V4MoMn5 (P4/mmm, #123) was studied in DFT-r2SCAN, where its main component Vzz of the EFG tensor at Mo equals 0.82 ×10²¹ V/m², its (Vxx − Vyy)/Vzz at the Mo site equals 0.00, its Mo quadrupolar coupling constant CQ (absolute value) equals 0.437 MHz and its highest-frequency Mo NQR line equals 0.131 MHz.
CaInGa2 (P4/mmm, #123) was studied in DFT-r2SCAN, where its resistivity × MFP, worst axis equals 10.1 ×10⁻¹⁶ Ω m².